r2SCAN+D3(BJ) predicts that AsSe (arsenic monoselenide) in #14 (uniaxially strained by -1% along [010]) has a d_max from As to its first coordination shell of 2.585 angstrom.